Compound, Method, Spacing [Å]
Cu(001) on top of LiF(001), r2SCAN+rVV10, 2.71